Compound & Symmetry & Method & Result \\
\hline
Ni$_3$Pt$_2$Co$_3$Fe$_8$ & Amm2 & PET-OMat-S (machine-learned potential) & cell volume V (32 atoms) 385.0 Å³ \\
Ca2ScIrO6 & P21/c & r²SCAN & unit cell volume 237.6 Å³; number of formula units Z 2; volume per atom 11.88 Å³ \\
GaCuSi & P4/nmm & PET-MAD-S 1.6 (machine-learned potential) & unit cell volume (Z = 2) 93.50 Å³ \\
EuGe2-type CaSi2 & P-3m1 & PET-OMAD-S (machine-learned potential) & unit-cell volume (3 atoms) 62.03 Å³ \\
AgCuAl2 & Fm-3m & PBEsol & cell volume V 233.5 Å³; number of atoms in the cell 16 \\
Si$_2$CGe & P$\bar{4}$m2 & optB88-vdW & cell volume (Z = 1) 61.97 Å³ \\
Ba2CuO2(CO3) & P-421m & r²SCAN & volume of the unit cell 255.6 Å³; number of atoms in the cell 18 \\
NiV & Cmmm & WC & volume of the conventional unit cell 93.57 Å³; number of formula units Z 4 \\